DFT results

| Formula | Space group | Theory | Remark | Largest atomic moment [μB] | Magnetisation [T] | Size of the spin polarisation at Fermi level [%] | Lead of parallel spins over the best other order [meV per magnetic atom] |
|---|---|---|---|---|---|---|---|
| FeGdSi2 | Cmcm | r2SCAN meta-GGA | - | 7.09 | 0.00 | 0.0 | -9 |
| Co6Fe3Pr2Si9 | Cmmm | r2SCAN meta-GGA | 4f moments left out; the magnetic order is undecided | 2.94 | 0.38 | 56 | 1 |